α-tin(II) oxide by rev-vdW-DF2 → cell volume (Z = 2) 71.66 Å³
CsSbP$_2$S$_6$ (P3) by r²SCAN+rVV10 → unit-cell volume 307.5 Å³, number of formula units Z 1
Li$_2$CdSe$_2$ (R3m) by r²SCAN+rVV10 → unit cell volume (hexagonal axes) 336.3 Å³, number of atoms in the cell 15, volume per atom 22.42 Å³
Fr$_2$TeCl$_6$ (Fm-3m) by LAK → cell volume V (Z = 4) 1191 Å³
Ge$_2$In$_2$STe$_4$ (R3m) by rev-vdW-DF2 → unit-cell volume (hexagonal axes) 757.7 Å³, number of formula units Z 3
Ca2CdTe3 (Pnma) by r²SCAN → unit cell volume 784.3 Å³, number of atoms in the cell 24
HfGeO4 (I41/amd) by DFT-LDA → volume of the conventional unit cell 271.8 Å³, number of atoms in the cell 24
Cu$_2$TiTe$_3$ (C222$_1$) by r²SCAN+rVV10 → volume of the conventional unit cell 631.7 Å³, number of formula units Z 4
AuSiP (R3m) by r²SCAN+D4 → unit-cell volume (hexagonal axes) 180.4 Å³, number of formula units Z 3, volume per atom 20.04 Å³
NiAs-type chromium(II) telluride by GGA-PBEsol → cell volume 83.44 Å³, number of atoms in the cell 4, volume per atom 20.86 Å³
Fe$_2$PdNi$_9$ (Cmmm) by GGA-PBEsol → conventional cell volume 262.0 Å³, number of formula units Z 2
Ba$_3$ZrTi$_2$O$_9$ (Amm2) by PET-MAD-S 1.6+D3(BJ) (machine-learned potential) → cell volume V 408.2 Å³, number of atoms in the cell 30
GaAlO$_3$ (R32) by MACE-MPA-0 (machine-learned potential) → conventional cell volume (hexagonal axes) 561.2 Å³, number of atoms in the cell 60
K2Li2TiTe4 (C222) by r²SCAN → volume of the unit cell (Z = 2) 601.6 Å³, volume per atom 33.42 Å³
TaTiGeSi3 (C2) by r²SCAN+D3(BJ) → conventional cell volume (12 atoms) 172.4 Å³, volume per atom 14.37 Å³
CuAuSn$_8$ (C222) by HISS → unit cell volume (Z = 2) 486.8 Å³